Calculated properties

Q: What does r2SCAN+rVV10 give for a neutral Rb vacancy in Rb3Ti3P7S25 in P63 (Rb-rich chemical potentials)?
A: The formation energy without structural relaxation is 4.66 eV.

Task: estimate the r²SCAN result for a neutral La vacancy in LaCo5P3 in Cmcm (La-rich chemical potentials).
Answer: formation energy without structural relaxation 4.81 eV and ΔM_net -1.8 Bohr magnetons

Q: What does r2SCAN+rVV10 give for a neutral S vacancy in BiSbS3 in Pnma (site 4c at 0.38 0.25 0.56, S-rich)?
A: The formation energy without structural relaxation is 2.07 eV and the ΔM_net is 0.0 Bohr magnetons.

Task: estimate the r²SCAN result for a neutral Zr vacancy in ZrO2 in Pca21 (Zr-rich).
Answer: formation energy without structural relaxation 18.58 eV and ΔM_net 2 Bohr magnetons

Task: estimate the r2SCAN+rVV10 result for a neutral Te vacancy in NaSmTe2 in R-3m (Te-rich).
Answer: formation energy without structural relaxation 4.28 eV

Q: What does r²SCAN give for a neutral Mg vacancy in Mg2Mn3ScS8 in C2/m (Mg-rich)?
A: The formation energy without structural relaxation is 4.22 eV and the ΔM_net is -1.1 Bohr magnetons.

Task: estimate the r²SCAN result for a neutral Al vacancy in monoclinic GaAlO3 in C2/m (Al-rich chemical potentials).
Answer: formation energy without structural relaxation 14.44 eV and ΔM_net 3 Bohr magnetons

Task: estimate the r2SCAN+rVV10 result for a neutral Te vacancy in Cs3CeHo2Te6 in C2/m (4i site at (0.22, 0, 0.69), Te-rich conditions).
Answer: formation energy without structural relaxation 4.55 eV

Task: estimate the r²SCAN result for a neutral O vacancy in Ba20Ga5Ir7O44 in Pm (site 1a at 0.01 0 0.58, O-rich).
Answer: formation energy without structural relaxation 4.30 eV

Q: What does r2SCAN+rVV10 give for a neutral In vacancy in BiIn3S6 in P21/m (2e site (0.88, 0.25, 0.03), under In-rich conditions)?
A: The formation energy without structural relaxation is 5.83 eV and the ΔM_net is 1 Bohr magnetons.

Q: What does r²SCAN give for a neutral S vacancy in FeTa3S6 in P6322 (S-rich chemical potentials)?
A: The formation energy without structural relaxation is 3.89 eV and the ΔM_net is 0.5 Bohr magnetons.

Q: What does r2SCAN+rVV10 give for a neutral Te vacancy in MoTe2 in P-6m2 (site 2h at 1/3 2/3 0.06, Te-rich)?
A: The formation energy without structural relaxation is 3.05 eV and the ΔM_net is 0.0 Bohr magnetons.